DFT results

## Pd<sub>2</sub>Li [R-3m], spin-orbit: if heavy
r2SCAN results
phonon-limited resistivity at 300 K along the best direction in r2SCAN, with any correction for spin-orbit coupling: 4.08 μΩ cm
ratio of the highest to the lowest resistivity by direction in r2SCAN, with any correction for spin-orbit coupling: 3.45
phonon-limited resistivity at 77 K by Ziman's formula in r2SCAN, with any correction for spin-orbit coupling: 0.88 μΩ cm
rise of the phonon-limited resistivity with temperature at 300 K in r2SCAN, with any correction for spin-orbit coupling: 0.362 % per K
Drude lifetime of the electrons at 300 K: 22.1 fs
plasma energy in r2SCAN: 6.43 eV

## TiVC2 [R-3m]
r2SCAN results
phonon-limited resistivity at 300 K along the best direction in r2SCAN, with any correction for spin-orbit coupling: 25.00 μΩ cm